DFT results

1. Cd2Mn(PO4)2 (space group P-1, #2): r²SCAN+U electron effective mass m_n* (density of states) 0.28 mₑ, effective DOS N_c (T = 300 K) 3.7e+18 per cm³, splitting between the lowest CB and the next like-spin CB 2.29 eV, E_CBM(opposite spin) − E_CBM 0.09 eV, hole effective mass 7.6 mₑ, valence-band density-of-states effective mass 7.2 mₑ
2. Ba2CoO4 (space group P21/c, #14): r²SCAN+U electron effective mass m_n* (density of states) 9.0 mₑ, effective DOS N_c (T = 300 K) 6.8e+20 per cm³, splitting between the lowest CB and the next like-spin CB 0.00 eV, hole effective mass 9.5 mₑ, valence-band density-of-states effective mass 8.6 mₑ, N_v at 300 K 6.4e+20 per cm³
3. RbLuCdSe3 (space group Cmcm, #63): r²SCAN+rVV10 electron effective mass m_n* (density of states) 0.28 mₑ, effective DOS N_c (T = 300 K) 3.6e+18 per cm³, ΔE to next CB 0.25 eV, hole effective mass 0.70 mₑ, valence-band density-of-states effective mass 1.0 mₑ, N_v at 300 K 2.7e+19 per cm³
4. Na4CeO4 (space group C2/m, #12): r2SCAN meta-GGA electron effective mass m_n* (density of states) 20 mₑ, effective DOS N_c (T = 300 K) 2.3e+21 per cm³, ΔE to next CB 0.16 eV, hole effective mass 5.8 mₑ, valence-band density-of-states effective mass 11 mₑ, N_v at 300 K 9.2e+20 per cm³
5. AmCl3 (space group P63/m, #176): r2SCAN meta-GGA electron effective mass m_n* (density of states) 19 mₑ, effective DOS N_c (T = 300 K) 2e+21 per cm³, splitting between the lowest CB and the next like-spin CB 0.00 eV, E_CBM(opposite spin) − E_CBM 2.60 eV, hole effective mass 3.5 mₑ, valence-band density-of-states effective mass 2.2 mₑ
6. K4UO5 (space group P-1, #2): r2SCAN meta-GGA electron effective mass m_n* (density of states) 22 mₑ, effective DOS N_c (T = 300 K) 2.7e+21 per cm³, ΔE to next CB 0.09 eV, hole effective mass 10 mₑ, valence-band density-of-states effective mass 9.0 mₑ, N_v at 300 K 6.7e+20 per cm³
7. Cs2PtI2Br4 (space group I4/mmm): r²SCAN+rVV10 electron effective mass m_n* (density of states) 0.48 mₑ, effective DOS N_c (T = 300 K) 8.2e+18 per cm³, ΔE to next CB 0.90 eV, hole effective mass 1.2 mₑ, valence-band density-of-states effective mass 3.4 mₑ, N_v at 300 K 1.5e+20 per cm³
8. Ca6SnO8 (space group Fm-3m, #225): r2SCAN meta-GGA electron effective mass m_n* (density of states) 0.42 mₑ, effective DOS N_c (T = 300 K) 6.8e+18 per cm³, ΔE to next CB 1.17 eV, hole effective mass 2.8 mₑ, valence-band density-of-states effective mass 5.9 mₑ, N_v at 300 K 3.6e+20 per cm³
9. K3In4Br8 (space group C2/m, #12): r²SCAN+rVV10 electron effective mass m_n* (density of states) 2.7 mₑ, effective DOS N_c (T = 300 K) 1.1e+20 per cm³, splitting between the lowest CB and the next like-spin CB 1.45 eV, hole effective mass 5.5 mₑ, valence-band density-of-states effective mass 4.5 mₑ, N_v at 300 K 2.4e+20 per cm³
10. Li3GdAs2 (space group P-3m1, #164): r2SCAN meta-GGA electron effective mass m_n* (density of states) 1.1 mₑ, effective DOS N_c (T = 300 K) 2.8e+19 per cm³, splitting between the lowest CB and the next like-spin CB 0.53 eV, hole effective mass 0.41 mₑ, valence-band density-of-states effective mass 0.76 mₑ, N_v at 300 K 1.7e+19 per cm³
11. C4H8Br4STe (space group P-1, #2): r²SCAN+rVV10 electron effective mass m_n* (density of states) 1.9 mₑ, effective DOS N_c (T = 300 K) 6.6e+19 per cm³, ΔE to next CB 0.07 eV, hole effective mass 1.7 mₑ, valence-band density-of-states effective mass 3.1 mₑ, N_v at 300 K 1.4e+20 per cm³
12. Ba2FeSbO6 (space group Fm-3m): r²SCAN+U electron effective mass m_n* (density of states) 1.3 mₑ, effective DOS N_c (T = 300 K) 3.8e+19 per cm³, splitting between the lowest CB and the next like-spin CB 0.14 eV, hole effective mass 1.4 mₑ, valence-band density-of-states effective mass 3.9 mₑ, N_v at 300 K 1.9e+20 per cm³
13. Mg2(SeO3)F2 (space group Pnma, #62): r2SCAN meta-GGA electron effective mass m_n* (density of states) 4.8 mₑ, effective DOS N_c (T = 300 K) 2.7e+20 per cm³, ΔE to next CB 0.00 eV, hole effective mass 5.3 mₑ, valence-band density-of-states effective mass 8.9 mₑ, N_v at 300 K 6.7e+20 per cm³
14. cobalt ludwigite (Co3O2(BO3)): r²SCAN+U electron effective mass m_n* (density of states) 1.4 mₑ, effective DOS N_c (T = 300 K) 4.1e+19 per cm³, splitting between the lowest CB and the next like-spin CB 0.04 eV, E_CBM(opposite spin) − E_CBM 0.19 eV, hole effective mass 1.9 mₑ, valence-band density-of-states effective mass 1.2 mₑ
15. RhSbAs (space group P21/c, #14): r2SCAN meta-GGA electron effective mass m_n* (density of states) 1.3 mₑ, effective DOS N_c (T = 300 K) 3.8e+19 per cm³, ΔE to next CB 0.00 eV, hole effective mass 0.41 mₑ, valence-band density-of-states effective mass 1.1 mₑ, N_v at 300 K 2.8e+19 per cm³
16. C25H30Cl2FeN6O8 (space group P1, #1): r²SCAN+rVV10 electron effective mass m_n* (density of states) 6.5 mₑ, effective DOS N_c (T = 300 K) 4.2e+20 per cm³, ΔE to next CB 0.20 eV, hole effective mass 20 mₑ, valence-band density-of-states effective mass 14 mₑ, N_v at 300 K 1.3e+21 per cm³